Computed values

Crystal & Symmetry & Method & Conventional cell volume (Z = 2) [Å³] & Volume per atom [Å³] \\
\hline
C22H27Cl2NPb & C2, No. 5 & r²SCAN+rVV10 & 1060 & 10.00 \\